Calculated properties

Mg2Al2ZnS6 in C2/m by BEEF-vdW -> unit cell volume (22 atoms) 402.1 Å³
C22H32N12O10Zn in No. 2 by r2SCAN+rVV10 -> unit cell volume 659.1 Å³, number of atoms in the cell 77
Al2As5In4P in No. 156 by DFT-LDA -> cell volume V 304.0 Å³, number of atoms in the cell 12
gamma-Y2Si2O7 in P21/c by r2SCAN meta-GGA -> unit cell volume (Z = 2) 283.9 Å³, volume per atom 12.91 Å³
SnSi3 in P3m1 by TPSS -> cell volume 94.58 Å³, number of atoms in the cell 4
Fe2MnO3 in No. 65 by PBE+U -> unit cell volume (Z = 4) 262.3 Å³, volume per atom 10.93 Å³
MgSnTe2 in No. 166 by HSE06 hybrid DFT -> volume of the unit cell (hexagonal axes, 24 atoms) 701.7 Å³
BaHgKSb in No. 216 by GGA-PBEsol -> unit cell volume 546.3 Å³, number of formula units Z 4
CdMnTe2 in No. 160 by SevenNet-l3i5 (machine-learned potential) (remark: not the ground state) -> unit cell volume (hexagonal axes) 409.8 Å³, number of formula units Z 3
Ga5N4Sb in I-4m2 by optB88-vdW -> unit cell volume (20 atoms) 303.0 Å³, volume per atom 15.15 Å³
MgGeN2 in P3m1 by SevenNet-l3i5 (machine-learned potential) -> cell volume V 49.23 Å³, number of formula units Z 1, volume per atom 12.31 Å³
Al2Ga3N2Sb3 in No. 160 by HSE12s -> conventional cell volume (hexagonal axes, 30 atoms) 636.8 Å³
AsCdMn2N in No. 63 by GGA-PBEsol -> conventional cell volume 271.6 Å³, number of formula units Z 4
L12 scandium trialuminide in No. 221 by r2SCAN meta-GGA -> unit cell volume 68.24 Å³, number of formula units Z 1
Cl4KTl in No. 88 by GGA-PBEsol -> volume of the unit cell (24 atoms) 718.2 Å³
3R-tungsten disulfide in No. 160 by SevenNet-l3i5+D3(BJ) (machine-learned potential) -> unit cell volume (hexagonal axes, Z = 3) 155.9 Å³